First-principles data

According to GAM, Hg4ZnSe4Te (Imm2) (-1% biaxial strain in the (001) plane) has an energy relative to the unstrained cell of 0.857 meV/atom and a mean in-plane stress, positive in tension of -0.365 GPa.
At the PET-OMat-S (machine-learned potential) level, CsSiS3 (P-1) (-1.5% uniaxial strain along [100]) shows an energy relative to the unstrained cell of 1.412 meV/atom and a uniaxial stress, positive in tension of -1.031 GPa.
According to r²SCAN, KAuO2 (Cmcm) (+1.5% biaxial strain in the (001) plane) has an energy relative to the unstrained cell of 1.784 meV/atom and a mean in-plane stress, positive in tension of 0.969 GPa.
At the GGA-PBEsol level, TiNb11 (Cmmm) (-3% uniaxial strain along [100]) (remark: doubtful: the k-mesh, or the interpolation on it, may be too coarse) shows an energy relative to the unstrained cell of 2.738 meV/atom and a uniaxial stress, positive in tension of -0.989 GPa.
According to EAM (force field), TiCoNi2 (P4/mmm) (+2% biaxial strain in the (001) plane) has an energy relative to the unstrained cell of 3.535 meV/atom and a mean in-plane stress, positive in tension of 2.104 GPa.
At the MACE-MPA-0 (machine-learned potential) level, HfZrV6Ge4 (Amm2) (+1.2% biaxial strain in the (001) plane) shows an energy relative to the unstrained cell of 2.777 meV/atom and a mean in-plane stress, positive in tension of 2.246 GPa.
At the DFT-LDA level, RbK5P2 (P3m1) (+1.5% biaxial strain in the (0001) plane) shows an energy relative to the unstrained cell of 1.872 meV/atom and a mean in-plane stress, positive in tension of 0.627 GPa.
According to SevenNet-0+D3(BJ) (machine-learned potential), Mg2Hg3Zn2Te7 (R3m) (-2.25% biaxial strain in the (10-10) plane, other dimensions held) has an energy relative to the unstrained cell of 10.19 meV/atom and a mean in-plane stress, positive in tension of -2.378 GPa.